When the (11-21) surface of Ba3Si6O12N2 in P-3 (ending in N over SiO, from the bulk band edges) is calculated with DFT (r2SCAN), the E_vac − E_CBM is 1.53 eV. We ran DFT (r2SCAN) on AgPtPuO₆ in P3̄1c and found that its valence-band separation E_v1 − E_v2 within the VBM spin channel is 0.00 eV.